Computed values

Calculations on GeI2 in R-3m, rhombohedral with r2SCAN+rVV10 yield an ionisation energy of the monolayer of 6.01 eV, a monolayer electron affinity of 3.59 eV, a layer thickness z_max − z_min from atomic coordinates of 3.50 Å, a relaxation strain of the exfoliated layer of 0.0 %, an interlayer d-spacing of the bulk of 6.95 Å and a nearest atom-pair distance across the interlayer gap of 4.22 Å.